{"formula": "Ag4Ge2Te5", "sg": "R-3m", "xc": "r2SCAN+rVV10", "electric field gradient (EFG) Vzz at germanium nuclei [×10²¹ V/m²]": 0.38, "Ge-site field-gradient asymmetry parameter": 0.00, "absolute value of the nuclear quadrupole coupling constant of germanium [MHz]": 1.79, "highest nuclear quadrupole resonance frequency of germanium [MHz]": 0.299}
{"formula": "ZnCoPu2O8", "sg": "Cmmm", "xc": "r2SCAN+U", "electric field gradient (EFG) Vzz at zinc nuclei [×10²¹ V/m²]": -10.4, "Zn-site field-gradient asymmetry parameter": 0.24, "absolute value of the nuclear quadrupole coupling constant of zinc [MHz]": 30.7, "highest nuclear quadrupole resonance frequency of zinc [MHz]": 9.09, "electric field gradient (EFG) Vzz at cobalt nuclei [×10²¹ V/m²]": 9.22, "Co-site field-gradient asymmetry parameter": 0.43}